Rb2CuFe(CN)6 (I4/mmm) by r²SCAN → unit cell volume 547.5 Å³, number of formula units Z 2
GeSi5 (Imm2) by GFN1-xTB (tight binding) → unit cell volume (12 atoms) 268.5 Å³
SnS2 (R-3m) by r2SCAN+rVV10 → cell volume (hexagonal axes) 231.7 Å³, number of formula units Z 3
ErTlSeTe (R3m) by GGA-PBE → unit cell volume (hexagonal axes) 385.0 Å³, number of formula units Z 3
Ba8In6O17 (C2/m) by r²SCAN → unit-cell volume 1099 Å³, number of formula units Z 2
CsRb2At3 (P-3m1) by PET-MAD-S 1.6 (machine-learned potential) → unit-cell volume (6 atoms) 359.3 Å³
Mg2NCl (P6_3/mmc) by r²SCAN → conventional cell volume 111.5 Å³, number of atoms in the cell 8
antifluorite Mg2Sn by GGA-PBE → unit cell volume 315.7 Å³, number of formula units Z 4, volume per atom 26.31 Å³
MgIn10O16 (R3m) by r²SCAN → conventional cell volume (hexagonal axes) 1106 Å³, number of atoms in the cell 81
Ti2Nb2GaC3 (P63/mmc) by r²SCAN → unit cell volume (16 atoms) 199.0 Å³
HgPSe3 (C2/m) by PBE+D3(BJ) → cell volume V (20 atoms) 501.4 Å³
Pd3Ni3GeSi2 (P-6) by GGA-PBE → volume of the unit cell 118.3 Å³, number of formula units Z 1
Ta4Nb3V (P4/mmm) by r²SCAN → unit cell volume 140.7 Å³, number of atoms in the cell 8, volume per atom 17.59 Å³
LiTi2CO2 (P-3m1) by r²SCAN → volume of the conventional unit cell (Z = 1) 56.52 Å³, volume per atom 9.420 Å³
LuNiC2 (Amm2) by RPBE → conventional cell volume 95.44 Å³, number of atoms in the cell 8
TaAl (P6_3/mmc) by HSE06 → cell volume V (Z = 2) 68.30 Å³
TaNbC2 (P-6m2) by vdW-DF-C09 → volume of the unit cell 45.70 Å³, number of formula units Z 1
La2Y3 (R-3m) by BEEF-vdW → unit cell volume (hexagonal axes, 15 atoms) 513.9 Å³
Na2NiAlO4 (Imma) by r²SCAN → unit cell volume (32 atoms) 301.8 Å³
YInGe (Cmcm) by r²SCAN → volume of the conventional unit cell (12 atoms) 275.9 Å³
Tl2PtCl6 (Fm-3m) by PET-OMat-S (machine-learned potential) → volume of the conventional unit cell 1027 Å³, number of atoms in the cell 36, volume per atom 28.52 Å³
Ga3As2Sb (I-4m2) by LDA → unit cell volume 288.2 Å³, number of atoms in the cell 12
Ni2Mo3O11 (P-1) by r2SCANh → unit cell volume (Z = 2) 390.1 Å³
RuCuAl4 (P4/mmm) by MACE-MPA-0 (machine-learned potential) → volume of the unit cell 99.86 Å³, number of atoms in the cell 6
Ir2SbAsS2 (P2_1) by GGA-PBEsol → unit-cell volume (Z = 2) 206.4 Å³
In6PAs2Sb3 (Pm) by GGA-PBEsol → cell volume 369.5 Å³, number of formula units Z 1
ordered In0.6Al0.4P0.8As0.2 (Imm2) by r²SCAN → volume of the unit cell 479.9 Å³, number of atoms in the cell 20, volume per atom 23.99 Å³
rock-salt GeTe by MACE-MPA-0 (machine-learned potential) → cell volume (Z = 4) 217.0 Å³
2H delafossite CuInO2 by GGA-PBE → unit cell volume 113.8 Å³, number of atoms in the cell 8, volume per atom 14.23 Å³
Cm2Fe3Ge (R-3m) by r²SCAN → conventional cell volume (hexagonal axes, 18 atoms) 313.6 Å³, volume per atom 17.42 Å³
GeSiTe (Cmcm) by r2SCAN+D4 → unit cell volume (12 atoms) 323.6 Å³
MnGa2O4 (P-3m1) by r2SCAN+rVV10 (remark: not the ground state) → unit cell volume (7 atoms) 78.91 Å³, volume per atom 11.27 Å³